First-principles data

formula, space group, theory, result
Y-Zn-Al compound YZn₃Al₂, "P6/mmm, hexagonal", PBEsol, "resistivity times mean free path, ρλ (in the basal plane) 11.80 10⁻¹⁶ Ω m²; resistivity times mean free path, ρλ (along c) 11.56 10⁻¹⁶ Ω m²; Poisson's ratio (Hill average) 0.265; longitudinal speed of sound in a polycrystal 5.116 km/s; transverse speed of sound in a polycrystal 2.893 km/s; elastic Debye temperature 372.2 K"
V-Al compound V₂Al, "I4/mmm, tetragonal", r²SCAN, "resistivity times mean free path, ρλ (in the basal plane) 7.752 10⁻¹⁶ Ω m²; resistivity times mean free path, ρλ (along c) 40.39 10⁻¹⁶ Ω m²"
hafnium molybdenum carbide (Hf₂MoC₃), "P3̄m1, trigonal", PBEsol, "resistivity times mean free path, ρλ (in the basal plane) 23.29 10⁻¹⁶ Ω m²; resistivity times mean free path, ρλ (along c) 23.87 10⁻¹⁶ Ω m²; Poisson's ratio (Hill average) 0.210; longitudinal speed of sound in a polycrystal 6.869 km/s; transverse speed of sound in a polycrystal 4.161 km/s; elastic Debye temperature 607.7 K"